Calculations on L12 Pt3Ni (Pm-3m) (+4.5% shear strain between [110] and [001]) with hybrid DFT (HSE06) yield a calculated band gap of 0.0 eV.

With DFT (r2SCAN), we obtain for neutral interstitial boron (B$_{i}$) in tetragonal Al$_{4}$La (I4/mmm) (supercell of 25 atoms) a density of states within about 0.4 eV of the Fermi level of 0.407 states/eV per atom.

With DFT (r2SCAN), we obtain for tetragonal BeCN$_{2}$ (I$\bar{4}$m2) an elastic constant (C11) of 219 GPa, an elastic constant (C12) of 8.2 GPa, an elastic constant (C13) of 83.5 GPa, an elastic constant (C33) of 475 GPa, an elastic constant (C44) of 10.4 GPa and an elastic constant (C66) of 25.3 GPa.

Calculations on K3Ca2MoO6 (C2/m) with r2SCAN+U yield an electron mass (along a) of 3.5 m_e, an electron mass (along b) of 25 m_e and an electron mass (normal to the ab plane) of 45 m_e.

Calculations on cubic IrEuLiH$_{6}$ (F$\bar{4}$3m) with DFT (r2SCAN) yield a bulk over shear modulus of 4.31, a longitudinal sound speed of 2.98 km/s, a transverse sound speed of 1.25 km/s, a mean sound speed of 1.42 km/s, a Debye temperature of 193 K and a minimum lattice thermal conductivity of 0.64 W/(m K).

With DFT (LDA), we obtain for tetragonal CdAg$_{2}$GeS$_{4}$ (I$\bar{4}$2m) a formation energy of -0.4 eV/atom.

Calculations on rhombohedral Al$_{6}$AuBa$_{2}$Si$_{4}$ (R$\bar{3}$m) with DFT (r2SCAN) yield an interband ε2 (3 eV) of 15 and an interband ε2 (5 eV) of 8.2.

With r2SCAN+U and HSE06, we obtain for cubic RbNiF3 (Pm-3m) a static dielectric constant of 6.

Calculations on tetragonal Bi$_{2}$Pd$_{9}$Nb (P4/mmm) with DFT (r2SCAN) yield a unscreened plasma energy of free electrons of 3.07 eV, a least unscreened plasma energy over polarisations of 2.56 eV, a plasmonic quality −ε1/ε2 at 633 nm of 0.12, a sunlight absorbed by an opaque piece of 38 %, a daylight through a 10 nm film of 16 % and a width of hyperbolic range of 0.00 eV.

With DFT (r2SCAN), we obtain for rhombohedral K$_{7}$TaS$_{6}$O$_{24}$ (R$\bar{3}$) a bulk modulus of 27 GPa.

With r2SCAN+U, we obtain for Bi2ZnVO6 (P4mm) an energy above hull of 39 meV/atom, a density of 7.83 g/cm³ and a formation energy with spin-orbit coupling of -1.684 eV/atom.

With DFT (r2SCAN), we obtain for monoclinic Pu$_{2}$TeF$_{3}$ (C2/m) a magnetisation of 1.10 T and a spin polarisation at Fermi level of 100 %.

Calculations on rhombohedral CdK$_{2}$Cs$_{2}$Sb$_{2}$ (R$\bar{3}$m) with r2SCAN+rVV10 yield a nearest neighbours (Cd–Sb) of 2.65 Å, a nearest neighbours (K–Sb) of 3.70 Å and a nearest neighbours (Cs–Sb) of 3.83 Å.

Calculations on monoclinic VMgRbCl$_{6}$ (C2) with r2SCAN+U+rVV10 shifted to the HSE06 gap yield a refractive index at long wavelengths of 1.68, an electronic permittivity of 2.82, a refractive index at 589 nm of 1.71, a birefringence at long wavelengths of 0.016, a birefringence at 589 nm of 0.021 and a Abbe number of 29.

Calculations on CsCl-type SrTe (Pm-3m) with r2SCAN+rVV10 yield an electron effective mass of 0.38 m_e.

With DFT (r2SCAN), we obtain for orthorhombic In$_{4}$PAsSb$_{2}$ (Pmm2) a lowest optical phonon at the zone centre (negative if imaginary) of 37.00 cm⁻¹.

Calculations on BiCuOSe (P4/nmm) with PBE0 yield a Debye temperature of 265 K. As measured, it has a Debye temperature of 243 K (298 K, from elastic constants).

With evGW0@r2SCAN, we obtain for stannite-type ZnCu$_{2}$SiTe$_{4}$ a calculated band gap of 0.9 eV. Experimentally, ZnCu2SiTe4 (I-42m) has a band gap of 1.47 eV (tetragonal).

With DFT (r2SCAN), we obtain for orthorhombic Sc$_{4}$SbTe$_{3}$ (Cmmm) a density of states within about 0.4 eV of the Fermi level of 0.657 states/eV per atom.

Calculations on tetragonal Zn$_{5}$Pd$_{4}$Zr (P4/mmm) with DFT (r2SCAN) (remark: elastically unstable) yield an elastic constant (C11) of 150 GPa, an elastic constant (C12) of 155 GPa, an elastic constant (C13) of 128 GPa, an elastic constant (C33) of 191 GPa, an elastic constant (C44) of 79.2 GPa and an elastic constant (C66) of 86.3 GPa.

Calculations on Ba vacancy in Ba3MgNb2O9 (P-3m1) (site 2d at 1/3 2/3 0.33, in the growth that favours it most) with r2SCAN with HSE06 band edges yield a formation energy with Fermi level in mid gap of 0.79 eV.

Calculations on 6-MnP4 (P-1) with DFT (r2SCAN) yield an elastic constant (C44) of 98.8 GPa, an elastic constant (C55) of 113 GPa, an elastic constant (C66) of 171 GPa, an elastic constant (C14) of -2.4 GPa, an elastic constant (C15) of -18.9 GPa and an elastic constant (C16) of 3.1 GPa.

Calculations on sulfur-site nitrogen (NS) in tetragonal InCd$_{2}$AgS$_{4}$ (I$\bar{4}$2m) with r2SCAN+rVV10 with HSE06 band edges yield a zero phonon line (electron capture at charge 0) of 1.07 eV, a relaxation energy (electron capture at charge 0) of 0.22 eV, a mean phonon energy (electron capture at charge 0) of 31 meV, a lower bound on the Huang Rhys factor (electron capture at charge 0) of 7.0, a classical barrier to nonradiative capture (electron capture at charge 0) of 0.84 eV and an emission peak if radiative (electron capture at charge 0) of 0.86 eV.

With r2SCAN+rVV10, we obtain for dilute boron on a lattice site (BC) in graphite (carbon) (P6$_{3}$/mmc) a heat of solution from its element of 1.03 eV, a heat of solution at saturation of 1.19 eV, a change of volume of 4.1 Å³ per solute atom and a strongest binding with a neighbouring vacancy of 2.66 eV.